DFT results

Ti4C3N (Pm-3m)
functional: LDA
unit cell volume (Z = 1): 76.45 Å³

Ba4Zr3O10 (barium zirconium oxide) (I4/mmm)
functional: rigid-ion Morse (force field)
unit cell volume (34 atoms): 534.4 Å³
volume per atom: 15.72 Å³

PtRh intermetallic (Pmmn)
functional: r2SCAN+SOC
unit cell volume (Z = 2): 58.05 Å³

PtGaGe (platinum gallium germanide) (F-43m)
functional: r2SCAN+SOC
unit cell volume (12 atoms): 211.7 Å³
volume per atom: 17.64 Å³

BaEuSiO4 (Cm)
functional: GGA-PBE
unit cell volume: 449.1 Å³
number of formula units Z: 4
volume per atom: 16.04 Å³

Ta8C5 (tantalum carbide) (R-3m)
functional: GGA-PBE
unit cell volume (hexagonal axes, 39 atoms): 516.1 Å³

WMoSe2Te2 (P3m1)
functional: optB88-vdW
unit cell volume: 143.9 Å³
number of atoms in the cell: 6
volume per atom: 23.98 Å³

Sr2CaNbSb3O (Pnma)
functional: r²SCAN
unit cell volume: 1007 Å³
number of atoms in the cell: 32

TiSn3S7Se (R3m)
functional: r²SCAN
unit cell volume (hexagonal axes, 36 atoms): 841.1 Å³

Ca3V2N5 (calcium vanadium nitride) (I4/mmm)
functional: r²SCAN
unit cell volume: 269.4 Å³
number of formula units Z: 2

Ca2PdPt2Be intermetallic (Pbcm)
functional: r²SCAN
unit cell volume (Z = 4): 415.2 Å³

Ga3AlAs4 (Pm)
functional: GGA-PBE
unit cell volume: 191.0 Å³
number of atoms in the cell: 8

CO2 (carbon dioxide) (Fm-3m)
functional: r2SCAN+rVV10
unit cell volume: 88.01 Å³
number of atoms in the cell: 12

Sr2ZrTiO6 (strontium zirconium titanium oxide) (P4mm)
functional: GGA-PBEsol
unit cell volume: 130.6 Å³
number of formula units Z: 1
volume per atom: 13.06 Å³

TiSn3SSe7 (P3m1)
functional: r2SCAN+D3(BJ)
unit cell volume (Z = 1): 298.2 Å³

In3SnPSe3 (P3m1)
functional: rev-vdW-DF2
unit cell volume: 232.6 Å³
number of formula units Z: 1
volume per atom: 29.08 Å³

vacancy-ordered double perovskite rubidium hexachlorostannate(IV) (Fm-3m)
functional: BLYP
unit cell volume (Z = 4): 1207 Å³

NaAg3Li4S4 (sodium silver lithium sulfide) (P-43m)
functional: LDA
unit cell volume: 205.4 Å³
number of formula units Z: 1

AgAl intermetallic (Cmme)
functional: rVV10
unit cell volume: 274.8 Å³
number of atoms in the cell: 16
volume per atom: 17.18 Å³

In7WSe20 (indium tungsten selenide) (P1)
functional: r2SCAN+rVV10
unit cell volume (Z = 1): 785.1 Å³

ScSeF (C2/m)
functional: r2SCAN+D3(BJ)
unit cell volume: 212.5 Å³
number of atoms in the cell: 12

TiNb2Al9 intermetallic (P-3m1)
functional: LDA
unit cell volume (12 atoms): 181.6 Å³
volume per atom: 15.13 Å³

Sr2Ge3Se8 (C2/m)
functional: HSE06
unit cell volume (26 atoms): 698.8 Å³

InGaAs2 (indium gallium arsenide) (P3m1)
functional: PET-OMat-S (machine-learned potential)
unit cell volume: 107.1 Å³
number of formula units Z: 1